First-principles data

formula; space group; functional; remark; result
cubic Ir₃Ga; Pm3̄m; MACE-MPA-0 (machine-learned potential); -; "cell volume V (4 atoms) 58.49 Å³; volume per atom 14.62 Å³"
trigonal Ga₃B₃As₄Sb₂; P3m1; r²SCAN; -; "cell volume V 236.8 Å³; number of formula units Z 1; volume per atom 19.74 Å³"
cubic AgCuSb; F4̄3m; MACE-MPA-0 (machine-learned potential); -; "cell volume V 242.3 Å³; number of atoms in the cell 12"
monoclinic AgUVO₆; P2₁/c; r²SCAN; -; "cell volume V 524.9 Å³; number of formula units Z 4; volume per atom 14.58 Å³"
orthorhombic MoNbSi₄; Amm2; GGA-PBEsol; -; cell volume V (12 atoms) 168.5 Å³
monoclinic Rb₂TlGaTe₄; C2/c; r²SCAN; -; cell volume V (64 atoms) 2608 Å³
Na3InF6; P21/c; r²SCAN; -; "cell volume V (20 atoms) 263.9 Å³; volume per atom 13.20 Å³"
Mn2TlSbTe; I41md; r²SCAN; -; cell volume V (20 atoms) 607.8 Å³
orthorhombic Hf₂WN₃; Immm; GGA-PBEsol; -; "cell volume V 130.8 Å³; number of formula units Z 2"
orthorhombic Rb₂FeO₄; Pnma; r²SCAN; -; "cell volume V (28 atoms) 510.4 Å³; volume per atom 18.23 Å³"
tetragonal CrFe₂Pt; I4̄m2; LDA; doubtful; "cell volume V 92.93 Å³; number of atoms in the cell 8"
4H-SnS₂; -; r²SCAN+D3(BJ); -; cell volume V (6 atoms) 137.9 Å³
trigonal Ta₆V₁₃WS₃₈; P3̄; r²SCAN; -; "cell volume V 1109 Å³; number of atoms in the cell 58"
Zr2RuRh; Fm-3m; r²SCAN; -; "cell volume V 279.5 Å³; number of atoms in the cell 16"
orthorhombic LiAgCaCl₄; Imma; r²SCAN; -; "cell volume V 675.1 Å³; number of formula units Z 4"
orthorhombic TaVGa; Imma; GGA-PBEsol; -; "cell volume V 177.9 Å³; number of atoms in the cell 12"